Simulation summary

When CuZnGaS3 (space group C2221) is calculated with r²SCAN, the conventional cell volume (Z = 4) is 453.6 Å³.
We ran SevenNet-0 (machine-learned potential) on Mg2OsH6 (space group Fm-3m) and found that its unit cell volume is 298.4 Å³, its number of atoms in the cell is 36 and its volume per atom is 8.289 Å³.
When SrMn3HfN5 (space group Cmcm) is calculated with HSE, the volume of the conventional unit cell (40 atoms) is 516.4 Å³.
We ran GGA-PBEsol on Cd2ZnTe3 (space group Cc) and found that its unit-cell volume is 765.8 Å³, its number of atoms in the cell is 24 and its volume per atom is 31.91 Å³.
We ran rev-vdW-DF2 on GeSi2N4 (space group R3m) and found that its cell volume V (hexagonal axes, Z = 6) is 380.0 Å³ and its volume per atom is 9.048 Å³.
We ran r²SCAN on YVOSe2 (space group C2/m) and found that its unit-cell volume is 360.8 Å³, its number of atoms in the cell is 20 and its volume per atom is 18.04 Å³.
We ran GGA-PBE on CsAuTe (space group Pmma) and found that its volume of the unit cell (Z = 2) is 272.2 Å³.
We ran HSEsol+SOC on CaAg3Al2 (space group Cmmm) and found that its unit cell volume (12 atoms) is 230.7 Å³.
We ran GGA-PBE on TaCrCo (space group Amm2) and found that its volume of the conventional unit cell (24 atoms) is 317.0 Å³.
When NaCaLaCl6 (space group P3) is calculated with r²SCAN, the cell volume V (9 atoms) is 213.7 Å³.
We ran r2SCANh on A15 Mo3Si and found that its volume of the unit cell is 115.2 Å³ and its number of atoms in the cell is 8.
We ran GGA-PBEsol on SrScPd2Al (space group I-4m2) and found that its unit cell volume (10 atoms) is 211.7 Å³ and its volume per atom is 21.17 Å³.
When Li3Sr3Zn (space group Imm2) is calculated with r²SCAN, the volume of the unit cell (14 atoms) is 486.5 Å³.
We ran MACE-MPA-0+D3(BJ) (machine-learned potential) on Zn2Al3GaSe8 (space group R-3m) and found that its cell volume V (hexagonal axes) is 883.3 Å³ and its number of atoms in the cell is 42.
When Bi2P4O13 (space group C2/c) is calculated with r²SCAN, the unit-cell volume (76 atoms) is 1059 Å³.
We ran PET-MAD-S 1.6 (machine-learned potential) on K2O (space group Fm-3m) and found that its volume of the conventional unit cell is 258.0 Å³, its number of formula units Z is 4 and its volume per atom is 21.50 Å³.